LaIr2Ga5 in Immm, #71
functional: r2SCAN meta-GGA
remark: metallic, and in good metals electrons carry most of the heat
ratio of bulk to shear moduli (K/G): 2.59
compressional wave velocity: 3.92 km s⁻¹
shear wave velocity: 1.98 km s⁻¹
Debye velocity: 2.22 km s⁻¹
Θ_D: 250 K
minimum lattice contribution to the thermal conductivity: 0.63 W/(m K)

Cs3Ag2ScF9 in P-3m1, #164
functional: r2SCAN meta-GGA
E_form: -2.8 eV per atom

C17H9Cl2NO3Pb in P-1, (11-1) surface, ending in H (out of C2HCl) over C, 2 H, 2 C, 2 C, OH, C2Cl (out of C2HCl) and Cl, from the bulk band edges
functional: r2SCAN+rVV10
surface electron affinity (EA): 4.3 eV

dicobalt boride in I4/mcm, #140, 8 GPa
functional: HSE06 hybrid DFT
min. optical phonon freq. at Γ (imag. as negative): -517.5 cm^-1